Simulation summary

formula	space group	method	magnetic moment [μB/formula unit]
YbCoIn5	P4/mmm	r²SCAN	0.00
Na2YbWO4(PO4)	Ibca	r²SCAN	1.00